Q: What does DFT (LDA) give for ZnS (space group C222, #21)?
A: The volume of the unit cell is 205.6 Å³ and the number of atoms in the cell is 12.

Q: What does SevenNet-l3i5 (machine-learned potential) give for double perovskite NbScBa₂O₆?
A: The volume of the unit cell is 579.2 Å³ and the number of formula units Z is 4.

Task: estimate the DFT-PBEsol result for V₇TaO (space group I-4m2, #119).
Answer: volume of the unit cell 229.1 Å³ and number of formula units Z 2

Task: estimate the DFT-PBEsol result for AgCd₄ (space group I4/m, #87).
Answer: volume of the unit cell (Z = 2) 193.9 Å³

Task: estimate the DFT (LDA) result for MoSe₃ (space group Imma, #74).
Answer: volume of the unit cell (Z = 4) 348.6 Å³

Task: estimate the DFT (LDA) result for ZrPbSi3Ge5 (space group P1).
Answer: volume of the unit cell (Z = 1) 204.9 Å³ and volume per atom 20.49 Å³

Q: What does DFT-PBEsol give for AlGaFe (space group I4mm, #107)?
A: The volume of the unit cell is 74.92 Å³ and the number of formula units Z is 2.

Task: estimate the PET-OMAD-S (machine-learned potential) result for ZrPt5Zn4 (space group P4/mmm).
Answer: volume of the unit cell (10 atoms) 146.4 Å³

Q: What does rev-vdW-DF2 give for HfMnO₂Br₂ (space group Pmm2, #25)?
A: The volume of the unit cell (Z = 1) is 121.7 Å³.

Q: What does r2SCAN+rVV10 give for NaAcSe2 (space group P63mc)?
A: The volume of the unit cell (8 atoms) is 244.6 Å³ and the volume per atom is 30.57 Å³.

Task: estimate the r2SCAN+D3(BJ)-ATM result for Al₂ZnGeO₆ (space group P-3m1, #164).
Answer: volume of the unit cell 105.3 Å³ and number of formula units Z 1

Task: estimate the DFT (r2SCAN) result for Ti₂LiN₃ (space group Immm, #71).
Answer: volume of the unit cell (Z = 2) 111.5 Å³

Q: What does DFT-PBEsol give for MoWGeSi₃ (space group Amm2, #38)?
A: The volume of the unit cell (12 atoms) is 164.9 Å³.

Task: estimate the MACE-MPA-0 (machine-learned potential) result for CoP (space group Pnma, #62).
Answer: volume of the unit cell (Z = 4) 90.60 Å³

Q: What does DFT-PBEsol give for MgPb₃S₄ (space group Pmm2, #25)?
A: The volume of the unit cell is 194.8 Å³ and the number of atoms in the cell is 8.

Task: estimate the PET-OMAD-S (machine-learned potential) result for Rh₄Ir (space group R-3m, #166).
Answer: volume of the unit cell (hexagonal axes, Z = 3) 204.1 Å³ and volume per atom 13.61 Å³